Calculated properties

| Crystal | Symmetry | Functional | Remark | Result |
|---|---|---|---|---|
| CaRh2O6 | P-31m | DFT (PBEsol) | doubtful | volume of the unit cell 111.6 Å³; number of formula units Z 1 |
| cubic Cr3Sn | Pm-3n, no. 223 | PET-OMAD-S (machine-learned potential) | - | volume of the unit cell 105.8 Å³; number of formula units Z 2; volume per atom 13.22 Å³ |
| tetragonal La2RhPt3Si4 | P-4m2, no. 115 | PET-OMAD-S (machine-learned potential) | - | volume of the unit cell 176.7 Å³; number of formula units Z 1 |
| GdAu2Ga2 | P4/nmm | PBE+U | - | volume of the unit cell (Z = 2) 203.8 Å³; volume per atom 20.38 Å³ |
| K3Cu3As2 | R-3m | hybrid DFT (HSE06) | - | volume of the unit cell (hexagonal axes) 607.9 Å³; number of formula units Z 3 |
| monoclinic SbSe2 | C2/c, no. 15 | PET-MAD-S 1.6 (machine-learned potential) | - | volume of the unit cell 689.9 Å³; number of formula units Z 8 |
| orthorhombic CaHf2Ir2 | Fmmm, no. 69 | BEEF-vdW | - | volume of the unit cell 448.6 Å³; number of atoms in the cell 20 |
| Ga3AsS3 | R3m | r2SCANh | - | volume of the unit cell (hexagonal axes) 451.3 Å³; number of formula units Z 3 |
| monoclinic Cs2RbCu2Br6 | C2/m, no. 12 | r2SCAN+rVV10 | - | volume of the unit cell 811.6 Å³; number of formula units Z 2 |
| CuZnI3 | C2221 | r2SCAN+rVV10 | - | volume of the unit cell 638.8 Å³; number of atoms in the cell 20; volume per atom 31.94 Å³ |
| orthorhombic B4PN3 | Imm2, no. 44 | DFT-LDA | - | volume of the unit cell 166.7 Å³; number of atoms in the cell 16 |
| leucophanite (NaCaBeSi2O6F) | - | DFT (r2SCAN) | - | volume of the unit cell (48 atoms) 542.9 Å³ |
| tetragonal HgZn4SeS4 | I-4, no. 82 | r2SCAN+rVV10 | - | volume of the unit cell 420.6 Å³; number of atoms in the cell 20 |
| orthorhombic GdNiPb | Pnma, no. 62 | DFT (r2SCAN) | - | volume of the unit cell 258.0 Å³; number of atoms in the cell 12 |
| SrCaInGa | F-43m | DFT (r2SCAN) | - | volume of the unit cell (16 atoms) 462.9 Å³ |
| orthorhombic Mg5ZnGeO8 | Immm, no. 71 | rigid-ion Morse (force field) | - | volume of the unit cell (Z = 2) 302.2 Å³ |